Simulation summary

Calculations on Zn4SSe2Te (I-4) with Stillinger-Weber (force field) yield a cell volume V of 376.7 Å³, a number of formula units Z of 2 and a volume per atom of 23.54 Å³.

Calculations on tetragonal zircon BiVO$_4$ with DFT-PBEsol yield a cell volume V of 341.7 Å³ and a number of atoms in the cell of 24.